Computed values

hybrid DFT (HSE06) predicts that the Mg-Zn pair (Mg_Ga–Zn_Ga) in zinc-blende gallium(III) phosphide [F4̄3m] (remark: shallow levels aren't counted) has a highest stable q of -1 e and a minimum stable defect charge q of -2 e. hybrid DFT (HSE06) gives the O-Si pair (O_N–Si_B) in zinc-blende boron nitride (remark: shallow levels aren't counted) a highest stable q of 2 e and a minimum stable defect charge q of 0 e. hybrid DFT (HSE06) gives the S-S pair (S_O–S_O) in zincite (zinc(II) oxide) (remark: shallow levels aren't counted) a highest stable q of 2 e and a minimum stable defect charge q of 0 e. hybrid DFT (HSE06) gives the S-Ni pair (S_Si–Niᵢ) in diamond cubic silicon (remark: shallow levels aren't counted) a highest stable q of 2 e. hybrid DFT (HSE06) gives a H interstitial (Hᵢ) in 4H-silicon carbide [P6₃mc] (remark: shallow levels aren't counted) a highest stable q of 1 e and a minimum stable defect charge q of -1 e. hybrid DFT (HSE06) predicts that the F-Sr pair (F_O–Sr_Zr) in baddeleyite (zirconium dioxide) (remark: the host may rearrange around F_O–Sr_Zr(+2); shallow levels aren't counted) has a highest stable q of 2 e. hybrid DFT (HSE06) gives the Ga-Cu pair (Ga_Si–Cuᵢ) in α-quartz silicon dioxide [P3₂21] (remark: shallow levels aren't counted) a highest stable q of 1 e. hybrid DFT (HSE06) gives the Nb-vacancy pair (Nb_Sn–V_Sn) in rutile stannic oxide (remark: Nb_Sn–v_Sn(+1) can rearrange into a lower defect; the host may rearrange around Nb_Sn–v_Sn(+1); Nb_Sn–v_Sn can rearrange into a lower defect; shallow levels aren't counted) a highest stable q of 1 e.